Computed values

[r2SCAN] tetragonal YRh2Al2 (space group No. 139): unit cell volume = 176.7 Å³, number of atoms in the cell = 10, volume per atom = 17.67 Å³
[PBEsol] orthorhombic Ca3NiN3 (space group No. 63): unit cell volume (Z = 4) = 410.4 Å³
[PET-MAD-S 1.6 (machine-learned potential)] trigonal SnSeO (space group No. 144): volume of the conventional unit cell (9 atoms) = 227.2 Å³
[r2SCAN] CaNbF6 (space group C2): cell volume V (16 atoms) = 248.6 Å³, volume per atom = 15.54 Å³
[r2SCAN] orthorhombic zinc hydroxyfluoride (Zn(OH)F) (space group No. 62): unit-cell volume (16 atoms) = 149.3 Å³, volume per atom = 9.330 Å³
[PBEsol] monoclinic Sr2Cu2HfSe5 (space group No. 12): unit cell volume (Z = 2) = 449.5 Å³
[EAM (force field)] tetragonal Zr4CoPt (space group No. 124): volume of the conventional unit cell = 234.8 Å³, number of atoms in the cell = 12, volume per atom = 19.57 Å³
[r2SCAN] hexagonal Hf4C2SbP (space group No. 187): cell volume (Z = 1) = 129.8 Å³
[PBEsol] monoclinic MgCdZn2S4 (space group No. 8): unit-cell volume = 342.4 Å³, number of formula units Z = 2
[r2SCAN] tetragonal ZrNbCN (space group No. 123): unit cell volume (4 atoms) = 47.08 Å³
[rVV10] rhombohedral CoNi (space group No. 166): unit cell volume (hexagonal axes, Z = 3) = 66.21 Å³
[rev-vdW-DF2] hexagonal WReSe4 (space group No. 187): volume of the unit cell = 122.2 Å³, number of atoms in the cell = 6
[r2SCAN] monoclinic CoTi2Se4 (space group No. 12): unit cell volume = 265.6 Å³, number of formula units Z = 2, volume per atom = 18.97 Å³
[HSE06] cubic AcAs (space group No. 225): unit cell volume (Z = 4) = 265.8 Å³
[r2SCAN+rVV10] monoclinic BiNbO3 (space group No. 4): cell volume (20 atoms) = 320.0 Å³
[HSE06] cubic Cu3Ga (space group No. 225): volume of the conventional unit cell (16 atoms) = 202.1 Å³
[SevenNet-0 (machine-learned potential)] BaPbZr2O6 (space group Amm2): cell volume V (20 atoms) = 306.8 Å³
[rev-vdW-DF2] PbWS2Se2 (space group P2/m): cell volume = 138.1 Å³, number of formula units Z = 1
[r2SCAN] SrLaOsO6 (space group P-31c): unit cell volume (18 atoms) = 280.3 Å³
[PET-MAD-S 1.6 (machine-learned potential)] monoclinic Ag3Tl3Te5Se (space group No. 8): unit cell volume (Z = 2) = 661.3 Å³
[rev-vdW-DF2] rhombohedral platinum diselenide (PtSe2) (space group No. 166): unit-cell volume (hexagonal axes, Z = 3) = 205.1 Å³
[LDA] tetragonal AgPd (space group No. 141): cell volume = 120.4 Å³, number of atoms in the cell = 8, volume per atom = 15.05 Å³
[vdW-DF3-opt2] rhombohedral AgBr3 (space group No. 166): unit cell volume (hexagonal axes, Z = 3) = 364.1 Å³
[r2SCAN-L] trigonal Ti2PtAl3 (space group No. 156): cell volume V = 96.83 Å³, number of formula units Z = 1
[PET-OMat-S+D3(BJ) (machine-learned potential)] In2Te5(I) (space group Cc): volume of the unit cell (Z = 4) = 940.0 Å³
[PBEsol] CdCrTe2 (space group R3m): volume of the conventional unit cell (hexagonal axes, Z = 3) = 373.9 Å³, volume per atom = 31.16 Å³
[PBE] Au3InBi (space group P2/m): conventional cell volume (Z = 2) = 239.9 Å³, volume per atom = 23.99 Å³
[r2SCAN] hexagonal Ta2Fe3Pt (space group No. 194): unit-cell volume (Z = 2) = 171.2 Å³
[LDA] rhombohedral Mg2B2O (space group No. 166): unit cell volume (hexagonal axes) = 138.5 Å³, number of atoms in the cell = 15
[CHGNet 0.3.0 (machine-learned potential)] hexagonal HfSiC2 (space group No. 186): volume of the conventional unit cell = 101.8 Å³, number of formula units Z = 2, volume per atom = 12.73 Å³
[HSE06] CrPdAgAu (space group Pmmm): volume of the conventional unit cell = 65.86 Å³, number of formula units Z = 1, volume per atom = 16.47 Å³
[r2SCAN] Rh4Cu (space group R-3m): unit cell volume (hexagonal axes) = 200.5 Å³, number of formula units Z = 3, volume per atom = 13.37 Å³